{"formula": "orthorhombic silver indium selenide", "xc": "r2SCAN+rVV10", "cell volume (16 atoms) [Å³]": 442.1, "volume per atom [Å³]": 27.63}
{"formula": "BeZn3S4", "sg": "P-43m", "xc": "DFT (PBE)", "conventional cell volume (Z = 1) [Å³]": 149.0}
{"formula": "4H-silicon", "xc": "DFT (PBEsol)", "cell volume V (8 atoms) [Å³]": 160.0, "volume per atom [Å³]": 20.00}
{"formula": "Sr3CaAu8Al4", "sg": "Imm2", "xc": "r2SCAN meta-GGA", "unit cell volume [Å³]": 738.7, "number of atoms in the cell": 32, "volume per atom [Å³]": 23.08}
{"formula": "VMo3", "sg": "Fm-3m", "xc": "PET-OMAD-S (machine-learned potential)", "conventional cell volume (16 atoms) [Å³]": 235.3}
{"formula": "RuCo2GeSi2", "sg": "Amm2", "xc": "PET-OMat-S (machine-learned potential)", "cell volume (Z = 2) [Å³]": 145.1, "volume per atom [Å³]": 12.09}
{"formula": "TiMoGe4", "sg": "C2/m", "xc": "r2SCAN+SOC", "unit cell volume (12 atoms) [Å³]": 185.7}
{"formula": "B4P3N", "sg": "P-43m", "xc": "PET-OMAD-S (machine-learned potential)", "unit cell volume (8 atoms) [Å³]": 80.35}